crystal	symmetry	system	functional	remark	surface formation energy [J m-2]
Heusler Fe2MnAl	Fm-3m	(110) surface	r2SCAN meta-GGA	-	2.02
(100)-oriented intermetallic Mg2PtPd3 surface	No. 65	6.0 Å film	optB88-vdW	doubtful: it includes the strain energy of another functional's geometry	1.60
Pt3Pd	P63/mmc	(0001) surface, 9.3 Å film	GGA-PBEsol	-	1.61
scandium titanium nitride (Sc4TiN4)	No. 87	(100) facet, 13.9 Å film	WC	doubtful: it includes the strain energy of another functional's geometry	2.10
soda niter (NaNO3)	-	(01-12) facet	r2SCAN meta-GGA	-	0.30
chromium technetium manganese hydride (Cr4TcMn5H10)	No. 83	(100) facet	r2SCAN meta-GGA	-	1.39
tin germanide (SnGe7)	No. 215	(110) facet	r2SCAN meta-GGA	-	1.05
NaTaO3	R-3c	(11-26) surface	r2SCAN meta-GGA	-	1.26